Simulation summary

HfRhAu (P4/nmm) by DFT-r2SCAN -> density ρ 15.27 g/cm^3, cohesive energy 5.80 eV per atom, density of states at the Fermi energy 0.51 per eV per atom
monoclinic indium titanium tantalum oxide InTiTaO6 (Pc, No. 7) by AMSET (r2SCAN's bands fitted to HSE06's, with spin-orbit coupling) -> μ_h (AMSET, 300 K) 5 cm²/(V s), Seebeck coefficient calculated with AMSET at 300 K and a hole concentration of 10¹⁹ cm⁻³ 526 μV/K, electrical conductivity σ computed with AMSET for 10¹⁹ cm⁻³ hole doping at 300 K 6 S/cm, AMSET hole mobility along the second-best axis at 300 K 5 cm²/(V s), hole mobility at p = 10¹⁹ cm⁻³ and 300 K (AMSET) 4 cm²/(V s), intrinsic hole–polar-phonon scattering rate at 300 K 38.5 per ps
YSi (Cmcm) by a learned potential, at 300 K with vibrations, on a structure that the potential relaxed and DFT didn't -> volume at 300 K from a machine-learned potential including vibrational effects 21.47 Å³/atom
rutile-type osmium dioxide, biaxial ε_∥ = +3%, (001) plane by DFT-PBEsol -> wavenumber of the lowest-lying optical phonon at the Brillouin zone centre (negative if imaginary) 155.9 cm^-1
Li2CoMnO4 (P2/m), double counting: following, kelvin: 600 by PBEsol+DMFT at 600 K, paramagnetic -> PM-phase electronic gap within DMFT 2.1 eV, maximum persistent local magnetic moment along one axis in the paramagnetic state (DMFT) 3.0 μB, maximum DMFT instantaneous local moment √⟨m_z²⟩ 3.12 μB
orthorhombic rubidium selenide (Pnma, No. 62), temperature: 300 by DFT-r2SCAN -> lattice thermal conductivity along the most conductive direction at 300 K (BTE, r2SCAN) 0.53 W/mK, minimum over directions of the lattice thermal conductivity κ_l at 300 K from r2SCAN Boltzmann transport 0.46 W/mK, r2SCAN Boltzmann-transport lattice thermal conductivity anisotropy (highest/lowest direction) at 300 K 1.15, lattice contribution to the thermal conductivity at 300 K (directional average, single isotope per element, r2SCAN + BTE) 0.49 W/mK, mode-averaged phonon linewidth normalized by frequency at 300 K with the r2SCAN meta-GGA 7.1 %, wave-like tunneling fraction of the lattice thermal conductivity at 300 K calculated with r2SCAN 31 %
tetragonal hafnium germanate (I4_1/a, No. 88) by DFT-r2SCAN -> calculated minimum direct band gap 5.05 eV
orthorhombic TiV4B4P3 (Amm2, No. 38) by r2SCAN+rVV10 -> density ρ 5.05 g/cm^3, ΔE vs. competing phases 116 meV atom⁻¹, cohesive energy 5.87 eV per atom, density of states at the Fermi energy 0.35 per eV per atom
monoclinic yttrium scandium nitride YSc2N3 (C2/m, No. 12), C2/m-ordered, unlike-pair fraction 44% by DFT-PBE -> ΔH_f -1.80 eV per atom
rhombohedral sodium indate (R-3m, No. 166) by PET-OMat-S (machine-learned potential) -> average volume per atom 12.9 Å³/atom
tetragonal NaBBr4 (I-42m, No. 121) by DFT-r2SCAN -> net magnetization 0.00 μB per atom
tetragonal Ti3CN2 (I4/mmm, No. 139) by DFT-r2SCAN -> product of resistivity and electron mean free path along the c direction 12.86 10⁻¹⁶ Ω m²
NiFeO(AsO4) (P-1) by r2SCAN+U -> average volume per atom 10.9 Å³/atom
rhombohedral platinum selenide PtSe (R-3m, No. 166) by r2SCAN+rVV10 -> exfoliation energy 40.4 meV/Å^2, exfoliation energy E_exf (dispersion term omitted) 16.9 meV/Å^2
LiAlO2 (P41212) by DFT-r2SCAN -> density ρ 2.63 g/cm^3, ΔE vs. competing phases 11 meV atom⁻¹, cohesive energy 5.67 eV per atom; vs measured: density = 2.55 g/cm³ (γ)
hexagonal Ni3CdIn2 intermetallic (P6/mmm, No. 191) by r2SCAN+rVV10 -> density ρ 8.55 g/cm^3, ΔE vs. competing phases 53 meV atom⁻¹, cohesive energy 3.66 eV per atom, density of states at the Fermi energy 0.48 per eV per atom